DFT results

Compound, Space group, Theory, Remark, Result
VW3S7Te, P3m1, r²SCAN+D3(BJ), another spin order may be lower, total spin moment per formula unit 0.93 μB
rubidium copper indium bromide (Rb2CuInBr6), "R3, rhombohedral", r²SCAN+rVV10, -, net moment 0.00 μB/formula unit
intermetallic Zr3Rh2IrBi3, "P3m1, trigonal", r²SCAN+rVV10, -, net moment 0.00 μB/formula unit
yttrium aluminum sulfide (Y4Al2S), "C2/m, monoclinic", r2SCAN, -, magnetic moment per formula unit 0.00 μB
manganese palladium arsenide (Mn2PdAs), "P2_1/m, monoclinic", r2SCAN, -, magnetic moment 0.00 μB per formula unit
Y10AuP5S4, "P4/mmm, tetragonal", r2SCAN, -, magnetic moment per formula unit 0.00 μB
intermetallic Li2MnSn, "F-43m, cubic", r2SCAN, -, magnetic moment 0.00 μB/formula unit
indium bismuth phosphide (In4BiP3), "Amm2, orthorhombic", r²SCAN+rVV10, -, magnetic moment 0.00 μB/formula unit
Sc2MgGeP4, "P2_1/m, monoclinic", r²SCAN+rVV10, -, net moment 0.00 μB/formula unit
palladium germanide (Pd2Ge), "I4/mmm, tetragonal", r2SCAN, -, net magnetic moment 0.00 μB/formula unit
InGeI5, "P4/n, tetragonal", r²SCAN+rVV10, -, magnetic moment per formula unit 0.00 μB
barium beryllium oxide (BaBe3O4), "P-62c, hexagonal", HSE06, -, total spin moment 0.00 μB/formula unit
intermetallic CoSn3, "P2_1/m, monoclinic", r2SCAN, -, net magnetic moment 0.95 μB/formula unit
lithium barium zinc silicide (LiBa3Zn2Si3), "P-62m, hexagonal", r²SCAN+rVV10, -, magnetic moment 0.00 μB per formula unit
intermetallic CoAg3, "Pmm2, orthorhombic", SCAN, another spin order may be lower, total spin moment per formula unit 1.91 μB
intermetallic Rh4Co5, "I4/mmm, tetragonal", rev-vdW-DF2, -, net magnetic moment 8.90 μB/formula unit